* BGa5InSb7 in R3m, rhombohedral: DFT-PBEsol minimum optical phonon frequency ω_min at the Γ point (imaginary modes negative) 24.77 cm-1